Computed values

We ran r²SCAN on RbK(OH)Cl (P21/m, No. 11) and found that its unit cell volume is 223.7 Å³, its number of atoms in the cell is 10 and its volume per atom is 22.37 Å³. We ran HSE on rock-salt LaP (Fm-3m) and found that its unit cell volume (8 atoms) is 221.9 Å³ and its volume per atom is 27.74 Å³. When Zr4RhCu (Cmmm, No. 65) is calculated with HSE03+SOC, the unit cell volume is 231.3 Å³, the number of atoms in the cell is 12 and the volume per atom is 19.28 Å³. We ran r²SCAN+rVV10 on K2HgSe2 (I4/mmm, No. 139) and found that its unit cell volume is 367.4 Å³ and its number of atoms in the cell is 10.